| Formula | Space group | Theory | Remark | Result |
|---|---|---|---|---|
| LaSiBO5 | P31 | Boltzmann equation in the hybrid HSE06 | - | κC/(κP + κC) at 300 K (phonon BTE, HSE06) 8.88 %; ratio of largest to smallest principal lattice thermal conductivity at 300 K from the phonon Boltzmann equation at the HSE06 level 1.69; HSE06-BTE phonon thermal conductivity at 300 K, minimised over all directions 3.41 W/m-K; mean frequency-normalised phonon linewidth at 300 K from HSE06 Boltzmann transport 1.55 %; Tr(κph)/3 at 300 K at the HSE06 level 4.19 W/m-K |
| barium triselenide | No. 113 | Kwant, on bands from HSE06 with spin-orbit coupling | for an indirect gap, without phonons | forward-bias peak tunneling current -4.94 log₁₀ of A/cm²; zero-bias tunneling resistance 2.4 log₁₀ of Ω cm² |